Computed values

formula & symmetry & system & theory & electron mobility in the photodiode [cm² V⁻¹ s⁻¹] & hole mobility in the photodiode [cm² V⁻¹ s⁻¹] \\
\hline
As2BaCd2 & Pnma, #62 & wavelength: 940, thickness: 600, diameter: 5, bias: 1.2, gap: HSE06, bands: hse06 & AMSET (on HSE06's bands) & 458.7 & 77.3 \\
orpiment (As2S3) & P21/c, #14 & - & AMSET (on r2SCAN's bands) & 15.5 & 22.0 \\
Ga2SrTe4 & Cccm, #66 & - & AMSET (on r2SCAN's bands) & 152.3 & 39.2 \\
CdSe3Sn & C2221, #20 & wavelength: 470, thickness: 400, diameter: 20, bias: 0.8, gap: HSE06, bands: semilocal & AMSET (on r2SCAN's bands) & 153.7 & 11.1 \\